Computed values

| Compound | Space group | Method | Result |
|---|---|---|---|
| Al6N5P | #8 | DFT-r2SCAN | unit cell volume (Z = 2) 282.5 Å³ |
| CsCl-type ZnY | - | DFT-r2SCAN | conventional cell volume 45.14 Å³; number of formula units Z 1 |
| Y2GeMoO8 | #82 | DFT-HSE06 | unit-cell volume 285.2 Å³; number of atoms in the cell 24 |
| Mg3Cs4As2S2 | #3 | HSE06+D3 | cell volume V (Z = 1) 325.9 Å³ |
| Ba4CaSe3S2 | #8 | DFT-r2SCAN | cell volume V 665.7 Å³; number of atoms in the cell 20 |
| NiZn3Te5 | #55 | r2SCAN+rVV10 | volume of the conventional unit cell (Z = 8) 1882 Å³; volume per atom 26.14 Å³ |
| Ta2GaB | Cm | MS-PBEl | unit cell volume (8 atoms) 118.6 Å³; volume per atom 14.82 Å³ |
| TaV4CrO12 | #65 | DFT-PBE | volume of the conventional unit cell (Z = 2) 372.9 Å³ |